According to DFT-r2SCAN, Ti₂VRh (P4/mmm) has a resistivity times mean free path along worst axis of 16.7 ×10⁻¹⁶ Ω m².
According to DFT-r2SCAN, ordered Sr₀.₇₅Ca₀.₂₅Al₂ (R3m) has a resistivity times mean free path along worst axis of 16.9 ×10⁻¹⁶ Ω m².
According to DFT-r2SCAN, HfZrNi (Cm) has a resistivity times mean free path along worst axis of 22.3 ×10⁻¹⁶ Ω m².
According to DFT-r2SCAN, Sc2GaBi (Cmcm) has a resistivity times mean free path along worst axis of 66.4 ×10⁻¹⁶ Ω m².
At the DFT-r2SCAN level, Y₅ZnSe₄ (I4/m) shows a resistivity times mean free path along worst axis of 40.3 ×10⁻¹⁶ Ω m².
At the DFT-r2SCAN level, Au8InSi2 (C2/m) shows a resistivity times mean free path along worst axis of 18.2 ×10⁻¹⁶ Ω m².
According to DFT-r2SCAN, Cu₆Au₈Ga (R3̄) has a resistivity times mean free path along worst axis of 14.5 ×10⁻¹⁶ Ω m².
According to DFT-r2SCAN, Ta₇In (Cmmm) has a resistivity times mean free path along worst axis of 17.3 ×10⁻¹⁶ Ω m².
According to DFT-r2SCAN, Ru4RhPt (C2/m) has a resistivity times mean free path along worst axis of 7.22 ×10⁻¹⁶ Ω m².
At the DFT-r2SCAN level, Zr₄Ta₂In₃N₃ (C2/c) shows a resistivity times mean free path along worst axis of 44.3 ×10⁻¹⁶ Ω m².
At the DFT-r2SCAN level, YIrCu (Imma) shows a resistivity times mean free path along worst axis of 17.8 ×10⁻¹⁶ Ω m².
At the DFT-r2SCAN level, Zr₆Ru₅Pt (Immm) shows a resistivity times mean free path along worst axis of 15.5 ×10⁻¹⁶ Ω m².
According to DFT-r2SCAN, Ba₂AgAu₄Ge₃ (P4̄m2) has a resistivity times mean free path along worst axis of 36.8 ×10⁻¹⁶ Ω m².
According to DFT-r2SCAN, Ta₄NiP (I422) has a resistivity times mean free path along worst axis of 26.2 ×10⁻¹⁶ Ω m².
According to DFT-r2SCAN, VCoNi₆ (Amm2) has a resistivity times mean free path along worst axis of 13.2 ×10⁻¹⁶ Ω m² and a spin polarisation of current of 11 %.
At the DFT-r2SCAN level, Cu₂ZnGaS₄ (I4̄2m) shows a resistivity times mean free path along worst axis of 24.7 ×10⁻¹⁶ Ω m².